Compound	Space group	Theory	Result
RbLu(SeO4)2	P-3	r2SCAN meta-GGA	hole eff. mass (ab plane) 10 m_0; c-axis hole mass m_h,c 4.8 m_0
Sr3Ni4Ge4	Immm	r2SCAN meta-GGA	L* value 76; a* value 2; b* value 7; chroma (C*_ab) 7
Tb2Ni2Al	Immm	r2SCAN meta-GGA	electron–phonon coupling constant λ 0.38; Σλ_ν/λ for the three lowest phonon branches (ν = 1–3) 31 %; critical temperature for superconductivity with the 4f electrons treated as nonmagnetic 0.16 K; anisotropic superconducting T_c neglecting 4f magnetic moments 0.19 K; McMillan superconducting critical temperature in the absence of 4f moments 0.19 K; superconducting transition temperature from the Allen–Dynes equation without 4f moments 0.19 K
TmIn3(100) [Pm-3m] on CoGa3(100) [P4_2/mnm]	-	r2SCAN+rVV10	ideal work of separation 2.19 J/m²; d_min (film–substrate) 2.64 Å; Φ(film) − Φ(substrate) -0.664 eV